First-principles data

r²SCANh predicts that RbLiLu2O4 (R3m) has a volume of the conventional unit cell (hexagonal axes) of 343.7 Å³, a number of formula units Z of 3 and a volume per atom of 14.32 Å³.